With r²SCAN, we obtain for Sc2Pt6B (R-3m) a DOS at the Fermi level (SOC included) of 0.35 per eV per atom and a cohesion energy calculated with SO coupling of 5.99 eV/atom.
With r²SCAN, we obtain for rhombohedral MnTlSe2 (R-3m) a DOS at the Fermi level (SOC included) of 0.33 per eV per atom.
Calculations on trigonal Zn2Au2Sr3P4 (P-3m1) with r²SCAN yield a DOS at the Fermi level (SOC included) of 0.05 per eV per atom.
With r²SCAN, we obtain for rhombohedral Co9Hf2Sc (R-3m) a DOS at the Fermi level (SOC included) of 0.99 per eV per atom and a cohesion energy calculated with SO coupling of 5.00 eV/atom.
Calculations on hexagonal ZnPtMg (P-6m2) with r²SCAN yield a DOS at the Fermi level (SOC included) of 0.27 per eV per atom and a cohesion energy calculated with SO coupling of 3.38 eV/atom.
Calculations on tetragonal Pd5TaAs (P4/mmm) with r²SCAN yield a DOS at the Fermi level (SOC included) of 0.61 per eV per atom.
With r²SCAN, we obtain for BaMg2Pt2 (I4/mmm) a DOS at the Fermi level (SOC included) of 0.36 per eV per atom.
With r²SCAN, we obtain for cubic TcPu2H6 (Fm-3m) a DOS at the Fermi level (SOC included) of 0.66 per eV per atom.
With r²SCAN, we obtain for tetragonal Au4Pd5W (P4/mmm) a DOS at the Fermi level (SOC included) of 0.51 per eV per atom.
Calculations on orthorhombic IrSrSi2 (Cmcm) with r²SCAN yield a DOS at the Fermi level (SOC included) of 0.41 per eV per atom.
With r²SCAN, we obtain for B2 MgTl (Pm-3m) a DOS at the Fermi level (SOC included) of 0.31 per eV per atom.
With r²SCAN, we obtain for orthorhombic TiPaLiS4 (Imma) a DOS at the Fermi level (SOC included) of 0.42 per eV per atom.
Calculations on hexagonal SnPd2Ba (P6_3/mmc) with r²SCAN yield a DOS at the Fermi level (SOC included) of 0.57 per eV per atom.
Calculations on rhombohedral Pt3RhNi3 (R-3) with r²SCAN yield a DOS at the Fermi level (SOC included) of 1.01 per eV per atom and a cohesion energy calculated with SO coupling of 4.97 eV/atom.
With r²SCAN, we obtain for Y3IrGa3Si2 (P-62m) a DOS at the Fermi level (SOC included) of 0.22 per eV per atom.
Calculations on NiIrGa2 (P4/mmm) with r²SCAN yield a DOS at the Fermi level (SOC included) of 0.36 per eV per atom.
With r²SCAN, we obtain for tetragonal CuCo4Hf5 (P4/mmm) a DOS at the Fermi level (SOC included) of 0.43 per eV per atom and a cohesion energy calculated with SO coupling of 5.61 eV/atom.
With r²SCAN, we obtain for Ca4ZnTa3N8 (R-3m) a DOS at the Fermi level (SOC included) of 0.14 per eV per atom and a cohesion energy calculated with SO coupling of 5.68 eV/atom.
With r2SCAN+rVV10, we obtain for Ba2In3Bi5 (Ibam) a DOS at the Fermi level (SOC included) of 0.34 per eV per atom.
With r²SCAN, we obtain for rhombohedral ReNb4 (R-3m) a DOS at the Fermi level (SOC included) of 0.76 per eV per atom.
With r2SCAN+rVV10, we obtain for Pd2RhTe6 (C2/m) a DOS at the Fermi level (SOC included) of 0.35 per eV per atom.
With r²SCAN, we obtain for monoclinic VNb2Ta3 (C2/m) a DOS at the Fermi level (SOC included) of 1.15 per eV per atom and a cohesion energy calculated with SO coupling of 6.64 eV/atom.
With r²SCAN, we obtain for orthorhombic AuCu2Pt (Pmmm) a DOS at the Fermi level (SOC included) of 0.30 per eV per atom.
With r²SCAN, we obtain for tetragonal Au2LaSr2 (P4/mbm) a DOS at the Fermi level (SOC included) of 0.85 per eV per atom.
With r²SCAN, we obtain for tetragonal TiGeSb (P4/nmm) a DOS at the Fermi level (SOC included) of 0.41 per eV per atom.
With r²SCAN, we obtain for hexagonal Al3PtLa3Ge2 (P-62m) a DOS at the Fermi level (SOC included) of 0.54 per eV per atom.
Calculations on Y3FePt12 (P4/mmm) with r²SCAN yield a DOS at the Fermi level (SOC included) of 0.67 per eV per atom and a cohesion energy calculated with SO coupling of 5.73 eV/atom.
With r²SCAN, we obtain for orthorhombic AlLiSbS4 (Imma) a DOS at the Fermi level (SOC included) of 0.24 per eV per atom.
With r²SCAN, we obtain for L12 ScIr3 (Pm-3m) a DOS at the Fermi level (SOC included) of 1.12 per eV per atom and a cohesion energy calculated with SO coupling of 6.45 eV/atom.
Calculations on tetragonal SnPt4Mg3 (I4/mmm) with r²SCAN yield a DOS at the Fermi level (SOC included) of 0.25 per eV per atom.
With r2SCAN+U, we obtain for triclinic Co2BaSbF8 (P-1) a DOS at the Fermi level (SOC included) of 0.68 per eV per atom.
With r²SCAN, we obtain for tetragonal SnNbZr (I4/mmm) a DOS at the Fermi level (SOC included) of 0.51 per eV per atom.